First-principles data

ruthenium molybdenum sulfide RuMo17S36 (Amm2, orthorhombic)
functional: HSE06+D3
unit cell volume: 1799 Å³
number of atoms in the cell: 108
volume per atom: 16.66 Å³